Calculations on Ca-vacancy-assisted migration of Ca-site Zn in fluorite-type CaF₂ (q = -2) with RPA+ on r2SCAN's orbitals (remark: this method missed its lab check) yield an energy barrier for migration in three dimensions of 1.83 eV. Calculations on Li migration by the interstitial mechanism in MgO (Fm-3m) (rock-salt, charge +1) with hybrid DFT (HSE06) yield a 3D migration energy barrier Em of 1.42 eV. With DFT (r2SCAN), we obtain for Ta-vacancy-assisted migration of Ta-site Zr in rock salt TaC (No. 225) a 3D migration energy barrier Em of 5.38 eV and a highest saddle-point energy for solute jumps of 5.20 eV. With DFT (r2SCAN), we obtain for interstitial H (Hᵢ) diffusion in zinc blende InP (q = +1) an energy barrier for migration in three dimensions of 0.91 eV. Calculations on interstitial P (Pᵢ) diffusion in 3C-SiC (No. 216) (q = +3) with hybrid DFT (HSE06) (remark: In r2SCAN a form with the displaced host atom further from the guest, or the host further rearranged, lies up to 0.5 eV below the lowest compact form) yield a 3D migration energy barrier Em of 1.83 eV. With DFT (r2SCAN), we obtain for O-vacancy-assisted migration of O-site Cl in tetragonal SnO (No. 129) (q = +1) a ΔEm for migration in the (0 0 1) plane of 1.34 eV, a highest saddle-point energy for solute jumps of 0.52 eV and an upper-bound estimate of the three-dimensional migration energy barrier of 2.76 eV. With hybrid DFT (HSE06), we obtain for interstitial Ti (Tiᵢ) diffusion in zinc blende GaP (No. 216) (q = +1, unpaired electrons: 3) a 3D migration energy barrier Em of 1.82 eV. With HSE06 on a learned potential's paths, we obtain for Rb vacancy diffusion in Rb₂Bi₂(SeO₃)₃F₂ (No. 8) (ion charge: 1, path: the easiest) an E_mig of 0.84 eV. With hybrid DFT (HSE06), we obtain for Pd migration by the interstitial mechanism in ZnO (P63mc) (wurtzite, charge +1, unpaired electrons: 1) a ΔEm for migration in the (0 0 1) plane of 0.46 eV. With hybrid DFT (HSE06), we obtain for interstitial Mo (Moᵢ) diffusion in rhombohedral YOF (No. 166) (q = +2) (remark: In r2SCAN the search met a form with two or more host atoms on other elements' sites, 3.9 eV under the path's top; The program warned of excitonic_instability at the lowest form or on the highest hop, so an electronic state may not be the lowest) a ΔEm for migration in the (0 0 1) plane of 4.90 eV. Calculations on interstitial Ru (Ruᵢ) diffusion in θ-Al₂O₃ (q = +1, unpaired electrons: 1) with RPA+ on HSE06's orbitals (remark: this method missed its lab check) yield a migration barrier along [0 1 0] of 0.69 eV. Calculations on O vacancy diffusion in rutile GeO₂ (q = +2) with DFT (r2SCAN) (remark: not checked against measurements) yield a migration energy for a single jump over the shortest distance (2.42 Å) of 0.71 eV. Calculations on interstitial C (Cᵢ) diffusion in zircon-type HfSiO₄ (q = +4) with RPA+ on HSE06's orbitals (remark: this method missed its lab check) yield a migration barrier along [0 0 1] of 2.20 eV. Calculations on interstitial Zn (Znᵢ) diffusion in orthorhombic Si₂N₂O (q = 0) with CCSD(T) embedded in RPA+ (remark: this method missed its lab check) yield a migration barrier along [0 0 1] of 0.47 eV. Calculations on interstitial Sn (Snᵢ) diffusion in zinc blende BAs (q = +2) with DFT (r2SCAN) (remark: r2SCAN's barrier changed by +1.13 eV from the smaller supercell to the larger, so it may not be converged in the cell's size; In r2SCAN the search met a form with two or more host atoms on other elements' sites, 2.9 eV under the path's top; this method missed its lab check) yield an energy barrier for migration in three dimensions of 3.09 eV. With HSE06 on a learned potential's paths, we obtain for Pr vacancy diffusion in PrCrTeO₆ (No. 163) (ion charge: 3, path: the easiest) an E_mig of 3.79 eV. With DFT (r2SCAN), we obtain for interstitial C (Cᵢ) diffusion in zinc blende ZnTe (No. 216) (q = 0) a 3D migration energy barrier Em of 0.93 eV. With RPA+ on HSE06's orbitals, we obtain for Ni migration by the interstitial mechanism in SiGe (ordered zinc-blende, charge 0) an energy barrier for migration in three dimensions of 0.32 eV. Calculations on In migration by the interstitial mechanism in AlAs (F-43m) (zinc-blende, charge +1) with hybrid DFT (HSE06) yield a 3D migration energy barrier Em of 0.67 eV. With DFT (r2SCAN), we obtain for interstitial In (Inᵢ) diffusion in zinc blende CdTe (No. 216) (q = +1) a 3D migration energy barrier Em of 0.80 eV. Calculations on Hf-vacancy-assisted migration of Hf-site Sc in polar orthorhombic HfO₂ (No. 29) (q = -5) with hybrid DFT (HSE06) (remark: The guest and the vacancy have formal charges of one sign, so they may repel, and be kept together only by the definition; The r2SCAN search in 96 sites also met a path whose top is at only about 2.2 eV) yield a migration barrier along [0 0 1] of 2.74 eV and a highest saddle-point energy for solute jumps of 1.69 eV. Calculations on N vacancy diffusion in wurtzite GaN (q = +3) with hybrid DFT (HSE06) (remark: not checked against measurements) yield a migration energy for a single jump over the shortest distance (3.18 Å) of 2.96 eV.